Calculated properties

According to r²SCAN+U, Sr4NiFe3O12 (Im-3m) has a L* value of 57, an a* (CIELAB colour) of -1, a b* of -22 and a chroma in the CIE L*a*b* colour space of 22. According to r²SCAN, In2Ti2O7 (Fd-3m) has an ε_elec from r2SCAN of 6.13. At the GW (G0W0 from r²SCAN) level, CdGa4Sb4Se (R3m) (+1.6% biaxial strain in the (0001) plane) (remark: doubtful: the result may have an error that comes from the set-up or the analysis) shows a calculated E_g (direct) of 0.798 eV. According to r²SCAN+rVV10, a sheet of VP2S6 (R3) (2 layers) has a cleaving energy of 0.29 J/m². According to r²SCAN, the Zr-Mo-In compound Zr₂MoIn (P4/mmm, tetragonal) has a modulus of elasticity in shear of 47.7 GPa, a Young's modulus E of 127 GPa, a Poisson's ratio of 0.33, a theoretical density of 7.98 g/cc, a bulk modulus under hydrostatic loading of 121 GPa and a Ranganathan–Ostoja-Starzewski anisotropy index of 0.19. According to r²SCAN+rVV10, a C₂H₁₀F₁₀N₂Np₂(100) slab (C2/c, monoclinic) (top layer H, then F, from the bulk band edges) has a surface IP of 5.15 eV. According to SevenNet-l3i5 (machine-learned potential), RbCuSe (rubidium copper selenide) (P6̄m2, hexagonal) has a formation energy of -0.67 eV atom⁻¹. According to r²SCAN, Fe2Ni9Zn (P4/mmm) has a mean atoms-in-molecules (AIM) basin volume for Fe of 10.1 Å^3, a mean atoms-in-molecules (AIM) basin volume for Ni of 11.1 Å^3 and a mean atoms-in-molecules (AIM) basin volume for Zn of 10.5 Å^3. According to r²SCAN, ZrVP (zirconium vanadium phosphide) (P4/nmm, tetragonal) has a Re(ε) at 633 nm of 1.7 and an ε″(633 nm) of 23. At the r²SCAN level, the (100) surface of RhVO₄ (rhodium vanadium oxide) (I4₁md, tetragonal) shows a r2SCAN E_ads(CH₄, molecular) of -0.54 eV. According to linear response in r²SCAN, TiNbB (titanium niobium boride) (Cmcm, orthorhombic) (spin-orbit: if heavy) has a λ_e-ph of 0.85. At the r²SCAN level, La₂MnNi₃P₄ (lanthanum manganese nickel phosphide) (P4̄m2, tetragonal) shows an average net Bader charge per La atom of 1.57 e, an average net Bader charge per Mn atom of 0.73 e, an average net Bader charge per Ni atom of -0.07 e and an average net Bader charge per P atom of -0.92 e. According to r²SCAN, Y₂Pd₃Ge₄ (yttrium palladium germanide) (Cmce, orthorhombic) has an Y 4d PDOS at E_F (states/eV/Y atom) of 0.58, a Pd 4d PDOS at E_F (states/eV/Pd atom) of 0.29, a Ge 4s PDOS at E_F (states/eV/Ge atom) of 0.046 and a Ge 4p PDOS at E_F (states/eV/Ge atom) of 0.34. At the r²SCAN+SOC level, YCuSnS₃ (yttrium copper tin sulfide) (P2₁/m, monoclinic) shows an undoped Seebeck coefficient at 900 K in the density-of-states scattering model of -425 μV/K. According to rev-vdW-DF2, Y₃Sc₂Al₃O₁₂ garnet has a formation energy of -3.61 eV atom⁻¹. At the r²SCAN+rVV10 shifted to the HSE06 gap level, PuCl4F (I4/m) shows a calculated offset of the absorption onset above the band gap of 0.17 eV, a photon energy hν at the 10 per micron onset of direct absorption of 2.60 eV, an absorption coefficient at 589 nm from direct transitions of 0.00 per μm and an ideal solar cell efficiency η (thickness L = 0.5 μm, direct absorption) of 15.7 %. At the r²SCAN level, the AlGaN₂(0001̄)–VNi₂ interface shows an interface energy E_int of 1.27 J/m². At the HSE level, ordered Sn₀.₄Si₀.₁Ge₀.₅ (R3m, rhombohedral) shows a formation energy of 0.10 eV atom⁻¹. At the r²SCAN+rVV10 level, Rb₂MnSc₂Se₆ (rubidium manganese scandium selenide) (C2/m, monoclinic) shows an E_hull of 39 meV per atom, a cohesive energy of 4.21 eV atom⁻¹ and a theoretical density of 4.31 g/cc. According to r²SCAN, β-WB has an unscreened plasma energy of the conduction electrons of 7.44 eV, a smallest principal Drude plasma energy ħω_p of 6.65 eV, a plasmonic quality factor −ε_1/ε_2 at 633 nm of 0.32, a solar absorptance of an opaque sample of 33 %, a T_lum (film thickness 10 nm) of 19 % and a spectral extent of optical hyperbolicity of 0.00 eV. According to DD-RSH-CAM, Li_Zn in orthorhombic ZnSiN₂ (Pna2₁, orthorhombic) (remark: further charges may be stable) has a 0–0 transition energy for electron capture starting from charge state 0 of 4.30 eV, a Franck–Condon relaxation energy on electron trapping by the 0 charge state of 0.99 eV, a mean phonon energy of the q → q − 1 electron-capture transition with q = 0 of 77 meV, a lower-bound Huang-Rhys factor for capture of an electron by the defect with charge 0 of 12.9, a classical barrier height E_b for radiationless electron capture at defect charge 0 of 2.76 eV and a photoluminescence peak energy for radiative recombination of a conduction-band electron with the defect in charge state 0 of 3.31 eV. According to WC, the Li-Ag-Zn compound LiAgZn₂ (Fm3̄m, cubic) has a volume of 14.6 A^3/atom. According to HISS+SOC, the Mo-Ir-Zn compound MoIrZn (P4mm, tetragonal) has a volume of 14.2 A^3/atom. According to r²SCAN+D3(BJ), CuGaTe₂ (copper gallium telluride) (Pm, monoclinic) (under biaxial strain of +1.6% in the (001) plane) has an a of 4.215 Å, a unit-cell parameter b of 4.186 Å, a lattice constant c of 5.957 Å, a theoretical density of 6.141 g/cc, a mean nearest-neighbor separation of 2.641 Å and a minimum first-shell distance around Ga of 2.637 Å. In the lab, unstrained CuGaTe2 (chalcopyrite, I-42d) shows a density of 5.99 g/cm³. According to r²SCAN, NbFeB (P-62m) has a magnetic moment per atom of 0.12 μ_B/atom. At the r²SCAN level, MnInZrS3 (Cmcm) shows a sulfur 3p occupation number per atom of 4.7 and an occupied S 3p band centre relative to E_F of -4.35 eV. According to r²SCAN, Mg3Nb2O8 (C2/m) (-1.5% uniaxial strain along [001]) has a volume of 11.7 A^3/atom. At the r²SCAN level, the (311) surface of Si7C (P-43m) shows a surface formation energy of 1.32 J/m². At the r²SCAN+SOC level, ordered HgTe₀.₈S₀.₂ (R3m, rhombohedral) (remark: The undoped crystal's own electrons and holes change the coefficient by 10 μV/K or more up to 10¹⁹ per cm³ at 300 K, up to 10²⁰ at 600 K and up to 10²⁰ at 900 K, and the second set's often at heavier doping and lower temperature too. Those values, of which some even have their sign reversed, hang on the gap, and on giving electrons and holes the same relaxation time. r2SCAN usually makes a gap too narrow) shows an undoped Seebeck coefficient at 300 K in the density-of-states scattering model of 63 μV/K, an undoped Seebeck coefficient at 600 K in the density-of-states scattering model of -17 μV/K and an undoped Seebeck coefficient at 900 K in the density-of-states scattering model of -57 μV/K. According to r²SCAN, Pt₂SbS₄ (I4₁/a, tetragonal) has an unscreened plasma energy of the conduction electrons of 1.73 eV, a smallest principal Drude plasma energy ħω_p of 0.90 eV, a lowest plasmon energy of 20.97 eV, a solar absorptance of an opaque sample of 61 %, a T_lum (film thickness 10 nm) of 34 % and a spectral extent of optical hyperbolicity of 0.00 eV. At the r²SCAN shifted to the HSE06 gap+SOC level, LiZn2InTe4 (I-42m) shows a long-wavelength limit of the optical refractive index n_∞ of 2.68, a clamped-ion dielectric permittivity ε(∞) of 7.18, an index of refraction n for 589 nm light of 3.07, a long-wavelength birefringence of 0.000, a birefringence at 589 nm of 0.003 and a photon energy hν at the 1 per micron onset of direct absorption of 2.04 eV. At the r²SCAN level, the (111) surface of Cs2GeCl3F (Pnma) shows a surface formation energy of 0.14 J/m².